| formula | symmetry | case | method | lowest static mode wavenumber in the superlattice at room temperature from SCPH using an r2SCAN-corrected machine-learned force field [1/cm] | lowest cell-doubling ω_static (SCPH, 300 K, r2SCAN-corrected MLP) [1/cm] | static frequency of the lowest-lying zone-centre optic mode at room temperature by SCPH with an interatomic potential corrected to the r2SCAN level [1/cm] | SCPH static frequency of the lowest Γ-point optical mode (if polar) at room temperature with an r2SCAN-corrected MLIP [1/cm] | anharmonicity measure σ at room temperature from SCPH with an r2SCAN+rVV10-corrected potential | equilibrium volume at room temperature (SCPH, r2SCAN-corrected MLIP) [Å³/atom] |
|---|---|---|---|---|---|---|---|---|---|
| KIrSe2 (potassium iridium selenide) | R-3m | temperature: 300 | self-consistent phonons (a learned potential corrected by r²SCAN+rVV10, on DFT's structure as the potential relaxed it when warm) | 34 | 34 | 104 | 104 | 0.19 | 22.74 |